Calculated properties

crystal & space group & system & theory & remark & formation energy from the elements [eV per atom] \\
\hline
Tl2CeP2S7 & P21/c & - & rev-vdW-DF2 & - & -0.8 \\
Ga₂Al₃NP₄ & No. 160 & - & HSE & doubtful: it includes the strain energy of another functional's geometry & -0.6 \\
MnFeO(BO₃) & No. 62 & - & r²SCAN+U & - & -2.2 \\
ordered In₀.₈Ga₀.₂P₀.₂As₀.₈ & No. 44 & - & r²SCAN & - & -0.4 \\
Sc₃Co₂ & No. 12 & - & r²SCAN & - & -0.1 \\
CuRh₀.₇₆₇In₀.₂₃₃O₂ & No. 166 & substitutionally disordered alloy & r²SCAN & - & -0.9 \\
Ba₂MnZrTe₅ & No. 36 & - & r²SCAN+rVV10 & - & -1.4 \\
Cs₂CuF₈ & No. 12 & - & r²SCAN & - & -1.8 \\